We ran PET-MAD-S 1.6 (machine-learned potential) on ZrSiC2 [P3m1] and found that its volume of the unit cell (16 atoms) is 214.2 Å³ and its volume per atom is 13.39 Å³.

When PbSe4Zn2 [I-42m, #121] is calculated with ωB97X, the volume of the unit cell is 375.9 Å³ and the number of formula units Z is 2.

We ran r2SCAN+rVV10 on HfGe2F8 [P-1] and found that its volume of the unit cell (11 atoms) is 159.1 Å³ and its volume per atom is 14.46 Å³.

We ran r2SCAN+rVV10 on C13H6Br2ClN2O3Re [P-1, #2] and found that its volume of the unit cell (56 atoms) is 776.2 Å³ and its volume per atom is 13.86 Å³.

When As2O8SrTi [C2/m, #12] is calculated with DFT (r2SCAN), the volume of the unit cell is 332.6 Å³ and the number of formula units Z is 2.

When PtSY2 [Cmcm, #63] is calculated with DFT (r2SCAN), the volume of the unit cell (Z = 4) is 351.8 Å³ and the volume per atom is 21.99 Å³.

We ran hybrid DFT (HSE06) on FHOSr [P63mc, #186] and found that its volume of the unit cell (8 atoms) is 109.9 Å³.

We ran MACE-MPA-0 (machine-learned potential) on Al3N4Sb [P-43m, #215] and found that its volume of the unit cell (Z = 1) is 104.4 Å³ and its volume per atom is 13.05 Å³.